When rhombohedral NaLiClI in R3m is calculated with PBE+D3, the volume of the conventional unit cell (hexagonal axes, 12 atoms) is 298.8 Å³.
We ran DFT-r2SCAN on trigonal Pa₂PbC in P-3m1 and found that its volume of the conventional unit cell (4 atoms) is 87.16 Å³.
We ran r2SCAN+D4 on monoclinic titanium triselenide in P2₁/m and found that its volume of the conventional unit cell (8 atoms) is 175.7 Å³ and its volume per atom is 21.96 Å³.
We ran DFT-r2SCAN on hexagonal nickel selenide in P6₃/mmc and found that its volume of the conventional unit cell (Z = 2) is 60.76 Å³ and its volume per atom is 15.19 Å³.
When tetragonal Ca₇Bi₃O₂ in I4/mmm is calculated with MACE-MPA-0 (machine-learned potential), the volume of the conventional unit cell is 628.6 Å³ and the number of atoms in the cell is 24.
We ran optB88-vdW on monoclinic HfTiMnNiSi₂ in P2₁/m and found that its volume of the conventional unit cell (Z = 2) is 170.0 Å³.
When Fe2CoPd3 in P2/m is calculated with r2SCAN+rVV10, the volume of the conventional unit cell (Z = 1) is 80.49 Å³.
When tetragonal SnSi₄ in I4₁/amd is calculated with r2SCAN+SOC, the volume of the conventional unit cell is 454.7 Å³ and the number of atoms in the cell is 20.
We ran DFT-r2SCAN on tetragonal Na₄SnSe₄ in P-42₁c and found that its volume of the conventional unit cell is 484.9 Å³ and its number of formula units Z is 2.
When monoclinic Be₂Zn₂TeS₃ in Cm is calculated with DFT-r2SCAN, the volume of the conventional unit cell is 301.1 Å³ and the number of formula units Z is 2.
When orthorhombic Cd₂InO₂(BO₃) in Pbam is calculated with DFT-r2SCAN, the volume of the conventional unit cell is 441.4 Å³, the number of formula units Z is 4 and the volume per atom is 12.26 Å³.
When tetragonal Ag₂MgSiO₄ in I-42m is calculated with r2SCAN+rVV10, the volume of the conventional unit cell is 203.6 Å³ and the number of atoms in the cell is 16.
When laitakarite (Bi4Se3) in R-3m is calculated with CHGNet 0.3.0+D3(BJ) (machine-learned potential), the volume of the conventional unit cell (hexagonal axes, Z = 3) is 629.9 Å³ and the volume per atom is 29.99 Å³.
When monoclinic MgV₂O₂F₈ in C2/m is calculated with SCAN+rVV10, the volume of the conventional unit cell is 352.7 Å³ and the number of formula units Z is 2.
When trigonal HfSTe in P3m1 is calculated with PBE+D3(BJ), the volume of the conventional unit cell is 75.70 Å³, the number of formula units Z is 1 and the volume per atom is 25.23 Å³.
We ran GFN1-xTB (tight binding) on tetragonal Al₅P₄As in I-4 and found that its volume of the conventional unit cell is 428.6 Å³ and its number of formula units Z is 2.